Calculated properties

Zn4SeSTe2 [Aem2] was studied in Stillinger-Weber (force field), where its conventional cell volume equals 795.1 Å³ and its number of atoms in the cell equals 32.
H2SO3 [P1] was studied in vdW-DF-cx, where its conventional cell volume (Z = 2) equals 126.5 Å³.
Within WC, BiBa4Te2Br [I4/mmm] is found to have a conventional cell volume (16 atoms) of 668.1 Å³.
ZnCd2TeO6 [R3] was studied in DFT-r2SCAN, where its conventional cell volume (hexagonal axes, Z = 3) equals 353.4 Å³ and its volume per atom equals 11.78 Å³.
Within PET-OMat-S+D3(BJ) (machine-learned potential), aluminium niobate [P-4m2] is found to have a conventional cell volume of 60.20 Å³ and a number of atoms in the cell of 6.
CuK2Te2 [C2/m] was studied in r²SCAN+rVV10, where its conventional cell volume equals 657.4 Å³, its number of formula units Z equals 4 and its volume per atom equals 32.87 Å³.
Within GFN1-xTB (tight binding), PbSi5C6 [P31m] is found to have a conventional cell volume of 144.6 Å³ and a number of atoms in the cell of 12.
AlAg2Ba [R-3m] was studied in r²SCAN+D3(BJ), where its conventional cell volume (hexagonal axes) equals 315.4 Å³ and its number of atoms in the cell equals 12.
Within SCAN+rVV10, AuCs2Br [R3m] is found to have a conventional cell volume (hexagonal axes) of 554.5 Å³, a number of formula units Z of 3 and a volume per atom of 46.21 Å³.
wurtzite ZnS [P63mc] was studied in DFT-PBE, where its conventional cell volume equals 80.58 Å³ and its number of atoms in the cell equals 4.
CuHfSi2 [P4/nmm] was studied in HISS, where its conventional cell volume equals 120.2 Å³ and its number of formula units Z equals 2.
Within DFT-r2SCAN, Ga2CdNb [P4/mmm] is found to have a conventional cell volume (4 atoms) of 68.03 Å³.
Within r²SCAN+rVV10, Hf2AlN MAX phase [P63/mmc] is found to have a conventional cell volume of 124.2 Å³, a number of formula units Z of 2 and a volume per atom of 15.52 Å³.
Within GFN1-xTB (tight binding), CaF2-type cobalt disilicide is found to have a conventional cell volume (12 atoms) of 164.1 Å³.
potassium thioantimonate [I-43m] was studied in DFT-PBE, where its conventional cell volume (16 atoms) equals 486.6 Å³ and its volume per atom equals 30.41 Å³.
Within DFT-HSE06, Pb2Be2P3Sb [C2] is found to have a conventional cell volume of 359.9 Å³ and a number of formula units Z of 2.